Calculated properties

Calculations on the amorphous Al$_{2}$O$_{3}$/largely disordered AlSr interface, interfacial oxygen 7 nm⁻² with r2SCAN (remark: a learned potential made the glass; this method failed its lab check) yield an effective work function (EWF) of 3.171 eV.
Calculations on Sr2ScAlO5 (space group Ima2) with r2SCAN yield a maximum phonon frequency of 876 cm-1, a frequency of the highest longitudinal optical (LO) mode at the Γ point of 874 cm-1, a mean vibrational frequency of 340 cm-1, a T$_{D}$ derived from the average phonon frequency of 653 K, a max. phononic bandgap width of 0 cm-1 and a zero-point energy of 63.3 meV per atom.
With r2SCAN, we obtain for MnCrP$_{2}$ (space group P6$_{3}$/mmc) (remark: doubtful) a heat of formation of -0.44 eV atom⁻¹.
With r2SCAN+U, we obtain for BaGdFe$_{2}$O$_{5}$ (space group Pmma) a modulus of elasticity in shear of 61.5 GPa, a Young's modulus of 161 GPa, a Poisson's coefficient ν of 0.31, a density of 6.78 g/cm^3, a bulk modulus −V(∂P/∂V) of 135 GPa and a universal anisotropy index A^U of 0.93.
With r2SCAN+rVV10, we obtain for Cs$_{3}$Y$_{3}$PuS$_{8}$ (space group R$\bar{3}$m) a site-resolved magnetic moment (Pu) of 4.00 Bohr magnetons.
With r2SCAN, we obtain for the (110) surface of Cu3POSe3 (space group Cm) (ending in half a plane of Se over Cu) a work function of 5.17 eV.
Calculations on InAlSb$_{2}$ (space group P$\bar{4}$m2) (under biaxial strain of -1% in the (001) plane) with r2SCAN yield an a-axis length of 4.454 angstrom, a c of 6.432 angstrom, a density of 5.015 g/cm^3, an average distance from each atom to its closest neighbor of 2.717 angstrom, a shortest Al nearest-neighbour distance of 2.686 angstrom and a distance from aluminum to the furthest atom in its first coordination sphere of 2.686 angstrom.
With PBEsol+D3(BJ), we obtain for AuPO$_{4}$ (gold(III) phosphate) (space group C2/c) (remark: doubtful) an orientationally averaged effective hole mass (harmonic average) of 2.350 mₑ.